{"formula": "In3AlP3Sb", "sg": "Amm2, orthorhombic", "xc": "LDA", "conventional cell volume [Å³]": 330.8, "number of atoms in the cell": 16}